Compound  Space group  Method  Extinction ratio of the wire-grid polarizer at 193 nm [dB]  Wire grid polariser transmission at 193 nm [%]
Cu3Au7  P4/mmm  Meep, on r2SCAN  17.6  26